Simulation summary

Na3AgS2 (space group Ibam), gap: HSE06, wavelength: 2000, thickness: 500
functional: an independent-particle absorption spectrum (r2SCAN+rVV10, shifted to HSE06's gap)
remark: on HSE06's gap
optical absorption coefficient α at 2000 nm: 0.00 per μm
theoretical maximum solar cell efficiency for a film 500 nm thick: 0.3 %
constringence: 15.3